Compound  Space group  Functional  Remark  Result
LiAg2Sb  Cmcm  r2SCAN  -  volume of the unit cell 296.6 Å³; number of formula units Z 4
tetragonal Y3Fe2Mg  P4/mmm  HSE06  doubtful: it relaxed to a cell whose proportions differ from the given one's by over 8%  volume of the unit cell 147.5 Å³; number of formula units Z 1
tetragonal Sn4C3Ge  P-4m2  r2SCAN  -  volume of the unit cell (Z = 1) 150.3 Å³
trigonal MgB2C2  P-3m1  PBE  -  volume of the unit cell 37.35 Å³; number of formula units Z 1
trigonal BeCdHgS3  P3m1  PBEsol  -  volume of the unit cell (Z = 1) 127.5 Å³
monoclinic Rb2CdPuS4  P2/m  r2SCAN+rVV10  -  volume of the unit cell 212.1 Å³; number of formula units Z 1
tetragonal RbLaSn2S6  P4/mmm  PBEsol  -  volume of the unit cell (Z = 1) 245.5 Å³
rhombohedral Al2AsSb  R3m  PBE+D3  -  volume of the unit cell (hexagonal axes) 316.0 Å³; number of formula units Z 3; volume per atom 26.33 Å³
orthorhombic Pb2MgSSe2  Imm2  HISS  -  volume of the unit cell 304.1 Å³; number of atoms in the cell 12
Y3Os8B6  Fmmm  PBE  -  volume of the unit cell 932.3 Å³; number of atoms in the cell 68
Y5Ni2Te  I4/mcm  r2SCAN  -  volume of the unit cell (Z = 4) 784.6 Å³
NiAs-type MoN  -  PBEsol  -  volume of the unit cell (Z = 2) 39.04 Å³; volume per atom 9.760 Å³
tetragonal Zr2Sn2FeNi  P4212  PET-OMat-S (machine-learned potential)  -  volume of the unit cell (12 atoms) 217.4 Å³
monoclinic Au5SnSb2  P21/m  r2SCAN  -  volume of the unit cell (16 atoms) 357.6 Å³; volume per atom 22.35 Å³
tetragonal Sr4CaTlGe2  I4/mcm  r2SCAN  -  volume of the unit cell 1087 Å³; number of formula units Z 4; volume per atom 33.98 Å³
orthorhombic SrPbO3  -  LAK  -  volume of the unit cell (20 atoms) 305.0 Å³